| Crystal | Space group | Functional | Calculated Kane energy EP of the lowest direct interband transition [eV] | Calculated blueshift of the optical absorption onset from the electronic band gap [eV] | Δn at 589 nm | Refractive index at 589 nm |
|---|---|---|---|---|---|---|
| MoWO₄ | Cmmm | r²SCAN+U | 0.00 | 1.05 | 1.018 | 3.05 |